r²SCAN+rVV10 predicts that PbHf₂C MAX phase has a magnetic moment of 0.00 μB/formula unit.
LDA predicts that AuMn₂Ge (P4/mmm) has a magnetic moment of 0.00 μB/formula unit.